First-principles data

At the r2SCAN level, La2ZnHgHf2As6 (space group Pm) (remark: doubtful: the cell and its end members may not have kept one structure) shows a ΔH_mix relative to LaZnHfAs3 (P21/m) and LaHgHfAs3 (P21/m) of 4.503 meV/atom.